Calculated properties

According to BLYP, RuIrW2 in Cmmm has a unit cell volume (8 atoms) of 125.6 Å³. According to B3PW91, TiMgN2 in R-3m has a unit cell volume (hexagonal axes) of 116.7 Å³ and a number of formula units Z of 3. At the PET-OMAD-S (machine-learned potential) level, B5N3PAs in Imm2 shows a unit cell volume of 164.9 Å³, a number of formula units Z of 2 and a volume per atom of 8.246 Å³. At the PBEsol level, HgCd3STe3 in R3m shows a unit cell volume (hexagonal axes) of 759.9 Å³ and a number of atoms in the cell of 24. According to PBEsol, GaNbO4 in C2/m has a cell volume (Z = 4) of 298.8 Å³ and a volume per atom of 12.45 Å³. At the PBEsol level, ZnCu2GeS2Se2 in C2 shows a unit cell volume (16 atoms) of 314.7 Å³. According to r²SCAN+U, MoNiCa2O6 in R3 has a unit cell volume (hexagonal axes, Z = 3) of 371.4 Å³. At the PET-OMat-S (machine-learned potential) level, SnPb2S2Te in Imm2 shows a unit cell volume (Z = 2) of 352.0 Å³. According to PET-OMAD-S (machine-learned potential), Cd2SiGeP4 in I-4 has a unit cell volume of 344.2 Å³ and a number of formula units Z of 2. According to PBEsol+D3(BJ), Hg3SbI3 in Pm has a unit-cell volume of 237.5 Å³ and a number of atoms in the cell of 7. According to r²SCAN+rVV10, Au2Sc in I4/mmm has a cell volume V of 108.3 Å³ and a number of formula units Z of 2. At the PBEsol level, Mn2Mg2S3Se in R3m (remark: not the ground state) shows a volume of the unit cell (hexagonal axes) of 543.8 Å³ and a number of atoms in the cell of 24. According to MS0, indium monosulfide in Pm-3m has a unit cell volume (Z = 1) of 41.25 Å³ and a volume per atom of 20.63 Å³. According to r2SCAN, PbCdRh in Pnma has a conventional cell volume of 245.0 Å³, a number of formula units Z of 4 and a volume per atom of 20.42 Å³. According to PBEsol, NpSi in Cmcm has a unit cell volume (Z = 8) of 274.5 Å³. According to r2SCAN, Y2PS in R-3m has a unit cell volume (hexagonal axes) of 265.0 Å³ and a number of formula units Z of 3. According to optPBE-vdW, NiCuGe4 in R-3m has a cell volume (hexagonal axes) of 306.5 Å³ and a number of atoms in the cell of 18. At the PET-OMAD-S (machine-learned potential) level, body-centered tetragonal tin in I4/mmm shows a unit-cell volume of 52.39 Å³, a number of atoms in the cell of 2 and a volume per atom of 26.19 Å³. At the rVV10 level, Hf2NbTe3SSe2 in Cm shows a cell volume (Z = 2) of 487.9 Å³. At the PBEsol level, copper(I) hydride in P6_3mc shows a unit cell volume of 31.17 Å³ and a number of atoms in the cell of 4. According to r2SCAN, AlZnNi14 in Amm2 has a cell volume of 345.3 Å³ and a number of formula units Z of 2. According to HISS, bismuth oxyselenide in I4/mmm has a cell volume (10 atoms) of 181.5 Å³. According to B3LYP, Li2ZnAl2C5N10 in C222 has a unit-cell volume of 1052 Å³ and a number of formula units Z of 4. According to r2SCAN, Ti4VC4 in I4/m has a cell volume V of 197.6 Å³ and a number of atoms in the cell of 18. According to PBE, CuTi2Sb3 in P-4m2 has a unit cell volume of 120.0 Å³ and a number of formula units Z of 1. According to r2SCAN, Au2GaBS4 in I222 has a conventional cell volume (16 atoms) of 328.0 Å³. At the PET-OMat-S (machine-learned potential) level, MnTaGe in P-62m shows a unit-cell volume (Z = 3) of 131.5 Å³. According to PBEsol, L12 PtPd3 has a unit cell volume (Z = 1) of 58.64 Å³. At the rev-vdW-DF2 level, nitrogen in Cmcm shows a volume of the conventional unit cell (8 atoms) of 164.5 Å³. At the rSCAN level, Al4AgPtRu2 in R-3m shows a unit cell volume (hexagonal axes, 24 atoms) of 335.7 Å³. According to BEEF-vdW, TaZr4N4 in I4/m has a unit cell volume of 235.8 Å³ and a number of formula units Z of 2. According to r2SCAN, Al5CuPtAg in P4mm has a unit cell volume (8 atoms) of 120.0 Å³ and a volume per atom of 14.99 Å³.